First-principles data

At the r²SCAN level, Ga₂In₂Zn (#166) shows an absorptive part of the interband relative permittivity at 3 eV of 4.4 and an absorptive part of the interband relative permittivity at 5 eV of 0.93. According to r²SCAN, Mg2Ag7Sn2 (C2/m) has a density of states at the Fermi level of 0.26 per eV per atom. At the r2SCAN+rVV10 level, RbPbMgCl6 (P-31c) shows a principal EFG component Vzz at the Rb site of -1.80 ×10²¹ V/m², an electric field gradient asymmetry η at the rubidium nucleus of 0.02, an abs(CQ) for Rb of 5.80 MHz, a highest NQR transition frequency for Rb of 2.90 MHz, a principal EFG component Vzz at the Pb site of 2.66 ×10²¹ V/m² and an electric field gradient asymmetry η at the lead nucleus of 0.00. According to r²SCAN, ordered Na₀.₇₅Li₀.₂₅H (#65) has a m*h,∥c of 0.85 m₀, an effective mass of holes in the a direction of 0.96 m₀ and a b-axis hole mass mh,b of 3.2 m₀.